## Rh3Co [Pm-3m], -1.5% uniaxial strain along [110]
PBEsol+DMFT results
γel: 25.188 mJ/(mol K²)

## LuNiZn4 [F-43m]
PBEsol+DMFT results
γel: 9.774 mJ/(mol K²)

## Nb2TaMo3 [Cmm2]
PBEsol+DMFT results
γel: 10.524 mJ/(mol K²)

## tetragonal CaCo2As2 [#129], (100) surface, 8.1 Å film
PBEsol+DMFT results
γel: 14.595 mJ/(mol K²)

## monoclinic NiTa2Se6 [#12], 2D slab, 1 layer
PBEsol+DMFT results
γel: 4.383 mJ/(mol K²)

## tetragonal Ni5Li [#123]
PBEsol+DMFT results
γel: 107.82 mJ/(mol K²)

## Cd2WMoN4 [P-6m2]
PBEsol+DMFT results
γel: 1.632 mJ/(mol K²)

## trigonal HfNbSe2Te2 [#156]
PBEsol+DMFT results
γel: 10.716 mJ/(mol K²)

## tetragonal NbV4Mn5 [#123], (110) surface, 6.1 Å film
PBEsol+DMFT results
γel: 77.52 mJ/(mol K²)

## Ni2AuZn [Pmmn]
PBEsol+DMFT results
γel: 9.856 mJ/(mol K²)

## tetragonal TiPd2SiGe [#107]
PBEsol+DMFT results
γel: 8.340 mJ/(mol K²)

## TiIrCuAl5 [P3m1]
PBEsol+DMFT results
γel: 6.680 mJ/(mol K²)

## ZrCoNiZn [F222], +1.5% biaxial strain in the (110) plane
PBEsol+DMFT results
γel: 8.392 mJ/(mol K²)

## rhombohedral MoCo3Ge4 [#146]
PBEsol+DMFT results
γel: 23.248 mJ/(mol K²)

## orthorhombic WVS4 [#51], 2D slab, 1 layer
PBEsol+DMFT results
γel: 7.788 mJ/(mol K²)

## hexagonal Y3RuIn3Ge2 [#189]
PBEsol+DMFT results
γel: 8.415 mJ/(mol K²)

## tetragonal TiCoAl5 [#123]
PBEsol+DMFT results
γel: 7.126 mJ/(mol K²)

## tetragonal YNiSiN [#129]
PBEsol+DMFT results
γel: 4.368 mJ/(mol K²)

## MgFe6Ge4 [R-3m], (0001) surface, 19.5 Å film
PBEsol+DMFT results
γel: 284.5 mJ/(mol K²)

## WIrTiAl [F-43m], on the lattice of NbIrTiAl
PBEsol+DMFT results
γel: 17.156 mJ/(mol K²)

## orthorhombic TiTa2C2 [#71]
PBEsol+DMFT results
γel: 5.315 mJ/(mol K²)

## trigonal TiAlN2 [#156]
PBEsol+DMFT results
γel: 9.124 mJ/(mol K²)

## infinite-layer CaCuO2
PBEsol+DMFT results
γel: 3.836 mJ/(mol K²)

## tetragonal GdCoPb5 [#123]
PBEsol+DMFT results
γel: 18.270 mJ/(mol K²)